Computed values

r2SCAN meta-GGA predicts that Ba3Fe2O8 (C2/m) has a total magnetic moment of 0.00 μB/formula unit.

r2SCAN+rVV10 predicts that Cd3InNS3 (Pmn2_1) has a net magnetic moment of 0.00 μB/formula unit.

r2SCAN meta-GGA predicts that Y3Mg2CrS8 (R-3m) has a magnetic moment of 0.00 μB/formula unit.

r2SCAN+U gives LiFeNbO4 (Cm) a total spin moment per formula unit of 0.00 μB.

TASK predicts that C14H10Cl4FeO2S7 (P-1) (remark: other calculations of this phase find no net moment) has a net moment of 4.99 μB/formula unit.

r2SCAN+U predicts that Ag2Co3F8 (C2/m) has a total spin moment of 9.00 μB per formula unit.

r2SCAN meta-GGA gives CsIn2SbAs (I4mm) a magnetic moment of 0.00 μB per formula unit.

r2SCAN+rVV10 gives AlWReO8 (P3m1) a total magnetic moment of 0.00 μB per formula unit.

r2SCAN meta-GGA predicts that MgAlBO4 (P1) has a total magnetic moment of 0.00 μB per formula unit.

HSE06 hybrid DFT gives Fe5Sn2Si (Cmmm) (remark: not the ground state) a total spin moment of 9.20 μB per formula unit.

GGA-PBE predicts that RbPrTe2 (R-3m) (remark: 4f moments left out) has a magnetic moment of 0.00 μB/formula unit.

optB88-vdW gives Cu2Cd3Sn3O8 (P4mm) a total spin moment of 0.00 μB/formula unit.

r2SCAN+rVV10 predicts that AgBiOSe (P4/nmm) has a M_tot per f.u. of 0.00 μ_B.

GGA-PBEsol predicts that Ni8LiCu3 (P-3m1) (remark: another spin order may be lower) has a total magnetic moment of 3.28 μB/formula unit.

r2SCAN meta-GGA gives NaTlMg2F6 (P4/mmm) a magnetic moment of 0.00 μB/formula unit.

PBE+U predicts that Rb2Fe2Nb4O13 (C2/m) (remark: another spin order may be lower) has a total spin moment per formula unit of 8.00 μB.